Task: estimate the PBEsol result for Co4NiPt3B4 (Amm2) (remark: another spin order may be lower).
Answer: total magnetic moment 4.25 μB/formula unit

Q: What does r2SCAN+rVV10 give for MgHg2As2 (P4_2/nmc)?
A: The total magnetic moment is 0.00 μB/formula unit.

Task: estimate the HSE06 result for SrAg3F6 (Cmmm) (remark: the magnetic order is undecided).
Answer: total magnetic moment 0.00 μB/formula unit

Task: estimate the r2SCAN+U result for Mn2GeO4 (Pnma).
Answer: total magnetic moment 0.00 μB/formula unit